DFT results

According to r2SCAN meta-GGA, YMnFeGe2 [I-4m2] (+1.5% biaxial strain in the (001) plane) (remark: doubtful) has an orbital magnetic moment of the most magnetic element of 0.013 μB, a strain energy Es of 4.456 meV/atom and an average in-plane normal stress (+ tensile, − compressive) of 2.584 GPa.